Zn4Ga (space group C2/m)
functional: PET-OMAD-S (machine-learned potential)
unit-cell volume (Z = 2): 148.6 Å³